We ran rSCAN on B2 MgAg in Pm-3m and found that its unit cell volume is 36.20 Å³ and its number of atoms in the cell is 2.
When Na2Sc2Hg3 in I4/mmm is calculated with r2SCAN+rVV10, the unit cell volume is 337.7 Å³, the number of formula units Z is 2 and the volume per atom is 24.12 Å³.